First-principles data

Within DFT (r2SCAN), the rhodium vanadium sulfide RhV3S6 [P-1] is found to have an energy above hull of 40 meV/atom, a cohesive energy of 4.76 eV/atom, a states at Fermi level of 0.06 per eV per atom, an unenhanced Sommerfeld coefficient of 1.4 mJ/(mol K²) and a density of 4.45 g/cm³.

Mg2Zn3Sn intermetallic [P63/mmc] was studied in DFT (r2SCAN), where its energy above hull equals 82 meV/atom, its cohesive energy equals 1.92 eV/atom, its states at Fermi level equals 0.30 per eV per atom, its unenhanced Sommerfeld coefficient equals 4.20 mJ/(mol K²), its density equals 5.21 g/cm³ and its formation energy with spin-orbit coupling equals -0.074 eV/atom.

Y2NiRh4P3 [P-4m2] was studied in DFT (r2SCAN), where its energy above hull equals 63 meV/atom, its cohesive energy equals 5.56 eV/atom, its states at Fermi level equals 0.53 per eV per atom, its unenhanced Sommerfeld coefficient equals 12.6 mJ/(mol K²) and its density equals 7.82 g/cm³.

As2 C1 Ti4 [Pbam] was studied in DFT (r2SCAN), where its energy above hull equals 52 meV/atom, its cohesive energy equals 5.57 eV/atom, its states at Fermi level equals 0.60 per eV per atom, its unenhanced Sommerfeld coefficient equals 9.87 mJ/(mol K²) and its density equals 5.48 g/cm³.